According to DFT (r2SCAN), Fr₃OI in Pm-3m, cubic has a magnetic moment of 0.00 μB per formula unit.

At the r2SCAN+U+rVV10 level, copper(I) perrhenate in P-43m, cubic shows a magnetic moment of 0.00 μB per formula unit.

At the DFT (r2SCAN) level, HfTaMn₄ in P-3m1, trigonal shows a magnetic moment of 0.00 μB per formula unit.

According to r2SCAN+rVV10, VSbO₅ in P2₁/m, monoclinic has a magnetic moment of 0.00 μB per formula unit.

According to DFT (r2SCAN), Co3VSe2S2 in Cmm2 has a magnetic moment of 0.00 μB per formula unit.

According to rVV10, Ca₂CrO₃I in P4/nmm, tetragonal (remark: another spin order may be lower) has a magnetic moment of 3.00 μB per formula unit.

At the DFT (r2SCAN) level, BaSc₆Zr₃C₆ in C2/m, monoclinic (remark: the magnetic order is undecided) shows a magnetic moment of 1.57 μB per formula unit.

At the DFT (r2SCAN) level, Hf₂Zr₂Al₃ in P6/mmm, hexagonal shows a magnetic moment of 0.00 μB per formula unit.

At the DFT (r2SCAN) level, Ag₂NiO₂ in C2/m, monoclinic shows a magnetic moment of 0.00 μB per formula unit.

At the r2SCAN+rVV10 level, Ni₆AgCu in P-1, triclinic (remark: another spin order may be lower) shows a magnetic moment of 3.89 μB per formula unit.

At the DFT (r2SCAN) level, Fe₂CoNiB₂ in Fmm2, orthorhombic (remark: another spin order may be lower) shows a magnetic moment of 6.11 μB per formula unit.

According to vdW-DF-cx, AsTe2Se6 in C2/m has a magnetic moment of 0.00 μB per formula unit.